compound & space group & method & second-order elastic constant C46 [GPa] \\
\hline
BaV2O14H2Se4 & P21/c, monoclinic & r²SCAN+U & 4.9 \\